Computed values

Calculations on CaAg2TiS4 in I-42m, tetragonal with r2SCAN yield a maximum effective transverse piezoelectric stress constant of a clamped thin film of 0.90 C m⁻² and an energy harvesting figure of merit in the optimum orientation of 7.8 GPa.